{"compound": "chalcopyrite copper aluminum disulfide", "method": "B3LYP", "isotropic shear modulus [GPa]": 37.2, "isotropic Young's modulus [GPa]": 95.2, "isotropic Poisson's ratio": 0.280, "elastic constant C11 [GPa]": 101, "elastic constant C12 [GPa]": 53.2, "elastic constant C13 [GPa]": 58.0}
{"compound": "BaSb2B2O7", "space_group": "R32", "method": "r2SCAN", "distance to the next valence band [eV]": 0.63}
{"compound": "LaB₂O₄Cl", "space_group": "No. 2", "method": "r2SCAN+rVV10", "density [g/cm³]": 4.04, "energy above competing phases [meV/atom]": 8, "cohesive energy [eV/atom]": 6.70}
{"compound": "Cs₄In₂SeCl₉", "space_group": "No. 8", "system": "far pair", "method": "SCAN0", "remark": "doubtful: it includes the strain energy of another functional's geometry", "interaction energy of the pair (negative for attraction) [eV]": -0.702}
{"compound": "NiAu₂F₈", "space_group": "No. 12", "method": "LDA+U+SOC", "largest spin moment on one atom [μB]": 1.792, "largest orbital moment on one atom, in size [μB]": 0.261}
{"compound": "BaAl2SiSe6", "space_group": "P1", "system": "+1.2% biaxial strain in the (010) plane", "method": "PBEsol", "lowest optical phonon at the zone centre (negative if imaginary) [cm⁻¹]": 45.20}
{"compound": "SrAg₃Si", "space_group": "No. 129", "method": "r2SCAN", "plasma frequency [eV]": 4.70, "rms Fermi velocity [×10⁵ m/s]": 6.19, "resistivity times mean free path [×10⁻¹⁶ Ω m²]": 15.1, "lowest plasma frequency [eV]": 4.06, "highest plasma frequency [eV]": 5.77, "resistivity times mean free path along best axis [×10⁻¹⁶ Ω m²]": 10.7}
{"compound": "InAlTeO₆", "space_group": "No. 163", "system": "at 300 K", "method": "r2SCAN", "lattice thermal conductivity (a) [W/(m K)]": 16, "lattice thermal conductivity (b) [W/(m K)]": 16, "lattice thermal conductivity (c) [W/(m K)]": 15}
{"compound": "K₂Au", "space_group": "No. 191", "system": "on the lattice of K2Cu", "method": "r2SCAN", "elastic constant C44 [GPa]": 1.00}
{"compound": "RbSrRu3RhAs4", "space_group": "Pmm2", "method": "r2SCAN", "mean surface energy of the equilibrium shape [J/m²]": 0.72, "share of the equilibrium shape on its main form of face [%]": 55, "flatness of the equilibrium shape": 3.16, "elongation of the equilibrium shape": 1, "sphericity of the equilibrium shape": 0.76, "formation energy of a 5 nm particle [eV per atom]": -0.541}
{"compound": "Au₂F", "space_group": "No. 5", "method": "r2SCAN", "states at Fermi level with spin-orbit coupling [per eV per atom]": 0.28}
{"compound": "LiBa2NS", "space_group": "P4/mmm", "method": "PBEsol", "remark": "doubtful: two programs disagree under PBEsol", "formation energy [eV per atom]": -1.09}
{"compound": "CsLiPuS₃", "space_group": "No. 11", "method": "r2SCAN+rVV10 shifted to the HSE06 gap", "calculated onset above band gap [eV]": 0.04, "onset of direct absorption at 10 per μm [eV]": 2.63, "direct absorption at 589 nm [per μm]": 5.5, "efficiency of an ideal solar cell 0.5 μm thick by direct absorption [%]": 26.1}
{"compound": "LaY₂Ni₂", "space_group": "No. 15", "method": "r2SCAN", "field gradient Vzz (La) [×10²¹ V/m²]": -5.05, "field gradient's asymmetry (La)": 0.31, "quadrupole coupling size (La) [MHz]": 25.2, "highest NQR line (La) [MHz]": 5.34, "field gradient Vzz (Y) [×10²¹ V/m²]": -4.53, "field gradient's asymmetry (Y)": 0.48}
{"compound": "YSc₄Sb₅", "space_group": "No. 71", "method": "r2SCAN+rVV10", "resistivity times mean free path along worst axis [×10⁻¹⁶ Ω m²]": 52.0}
{"compound": "RaPbSn", "space_group": "No. 156", "method": "r2SCAN", "nearest neighbours (Pb–Sn) [Å]": 3.05, "nearest neighbours (Ra–Sn) [Å]": 3.60}